a search for surface states (r²SCAN) predicts that Ba₃Mg₆Bi₅Sb [P31m] has a calculated reach of empty surface states into the gap of 0.00 eV, a calculated reach of filled surface states into the gap of 0.00 eV and a calculated part of the gap that surface states fill of 0.00 eV.